Simulation summary

We ran DFT-r2SCAN on Y₃ZnAl₃Si₂ in P-62m, hexagonal and found that its number of 4d electrons per yttrium atom in filled states is 2.3, its mean energy of the filled yttrium 4d states measured from the Fermi level is -2.56 eV, its number of 3d electrons per zinc atom in filled states is 9.9, its mean energy of the filled zinc 3d states measured from the Fermi level is -8.14 eV, its number of 3p electrons per aluminum atom in filled states is 2.3 and its mean energy of the filled aluminum 3p states measured from the Fermi level is -3.52 eV.
When MgMnAu₂O₆ in C2/c, monoclinic is calculated with r2SCAN+U, the volume per atom is 11.7 A^3/atom.
We ran DFT-HSE06 on a S-on-Sn antisite defect in 2H-tin disulfide in P-3m1, trigonal (remark: further charges may be stable) and found that its ZPL position for electron capture by a center of charge +1 is 2.07 eV, its lattice relaxation energy for electron capture by the +1 charge state is 0.39 eV, its average phonon energy for electron capture in charge state +1 is 35 meV, its lower bound on the Huang–Rhys factor S for electron capture in charge state +1 is 11.1, its classical energy barrier to non-radiative electron capture by the defect in charge state +1 is 1.80 eV and its PL band maximum ħω_max for radiative capture of a CBM electron in charge state +1 is 1.68 eV.
When Ba₄MgAu₃ in Pmm2, orthorhombic is calculated with DFT-r2SCAN, the Ba-5d N(E_F) per eV per Ba atom is 0.93 and the Au-5d N(E_F) per eV per Au atom is 0.037.
We ran DFT-r2SCAN on VNi2Ru in I-4m2 and found that its magnetization is 0.19 T and its spin polarization at E_F is -54 %.
When RuSn in Pm-3m, cubic is calculated with PET-OMAD-S (machine-learned potential), the K_0 is 174 GPa.
When C₁₆H₁₂FeN₈ in C2/c, monoclinic is calculated with r2SCAN+rVV10, the elastic constant C44 is 6.7 GPa, the elastic constant C55 is 11.3 GPa, the elastic constant C66 is 4.4 GPa, the elastic constant C15 is 7.6 GPa, the elastic constant C25 is 1.4 GPa and the elastic constant C35 is 10.3 GPa.
When orthorhombic barium diphosphate (at 300 K) is calculated with DFT-r2SCAN, the 3rd-order/2nd-order force ratio in percent for thermal displacements with classical statistics is 14, the 100 × τ_4ph⁻¹/τ_total⁻¹ for heat-carrying modes is 13 and the percent of lattice heat conduction due to interband phonon tunneling is 17.